{"formula": "NaMgZnF6", "sg": "P42nm", "xc": "r2SCAN", "energy of formation [eV/atom]": -2.76}
{"formula": "SrCo2Ga2", "sg": "Fddd", "xc": "PBEsol", "energy of formation [eV/atom]": -0.23}
{"formula": "Hf₄Fe₃Co", "sg": "#47", "xc": "SevenNet-l3i5 (machine-learned potential)", "energy of formation [eV/atom]": -0.40}
{"formula": "Mo0.75V2.25Ge", "sg": "Pm-3n", "case": "random alloy", "xc": "r2SCAN", "energy of formation [eV/atom]": -0.37}